Computed values

triclinic Na4(O2)F6 [No. 2]
functional: DFT-r2SCAN
energy above hull: 76 meV/atom
cohesive energy: 3.19 eV/atom
density: 2.49 g/cm³

monoclinic K2SrP2O7 [No. 14]
functional: DFT-r2SCAN
hole mass (along b): 8.8 m_e
hole mass (at 26° from [101]): 10 m_e

tetragonal Ag2MgSnSe4 [No. 82]
functional: r2SCAN+rVV10
rms displacement at 298 K (Ag, c): 0.211 Å
rms displacement at 298 K (Ag, perpendicular to c): 0.216 Å
rms displacement at 298 K (Mg, c): 0.146 Å
rms displacement at 298 K (Mg, perpendicular to c): 0.153 Å
rms displacement at 298 K (Sn, c): 0.125 Å
rms displacement at 298 K (Sn, perpendicular to c): 0.126 Å

chalcopyrite lithium gallium telluride [No. 122]
functional: DFT-r2SCAN
bulk modulus: 30 GPa

Zn4SSe2Te [I-42m], -3% uniaxial strain along [001]
functional: DFT-PBEsol
remark: doubtful
mean electronic relative permittivity: 7.603
long-wavelength refractive index (mean over directions): 2.757

monoclinic Rb2Cu3NiF12 [No. 5]
functional: r2SCAN+U
electrons per atom (filled shells, Rb 4p): 6.0
band centre from the valence band top (filled shells, Rb 4p): -8.43 eV
electrons per atom (filled shells, Cu 3d): 8.8
band centre from the valence band top (filled shells, Cu 3d): -4.71 eV
electrons per atom (filled shells, Ni 3d): 8.1
band centre from the valence band top (filled shells, Ni 3d): -1.78 eV

HZO (HfZrO4) [No. 65], As on the Zr site
functional: DFT-HSE06
transition level above valence band (+1/-1): 2.70 eV
transition level below conduction band (+1/-1): 2.61 eV

4H-silicon carbide, B on the C site adjacent to Sc on the Si site
functional: DFT-HSE06
remark: B_C–Sc_Si can rearrange into a lower defect
binding energy (positive if they attract) (B_C(0) + Sc_Si(0) → B_C–Sc_Si(0)): 1.50 eV
binding energy (positive if they attract) (B_C(0) + Sc_Si(-1) → B_C–Sc_Si(-1)): 0.63 eV
binding energy (positive if they attract) (B_C(-1) + Sc_Si(-1) → B_C–Sc_Si(-2)): -1.16 eV